DFT results

Crystal; System; Theory; Donor ionisation energy E_C − E_D calculated with DD-RSH-CAM [eV]; Acceptor charge transition level (CTL) of the defect above E_V in DD-RSH-CAM [eV]; Distance of the deepest charge transition level from the closer band edge, calculated with DD-RSH-CAM [eV]
wurtzite ZnTe; point defect Pᵢ; the study of a defect in DD-RSH-CAM (with r2SCAN+rVV10's lattice and size correction); 1.70; 1.13; 1.13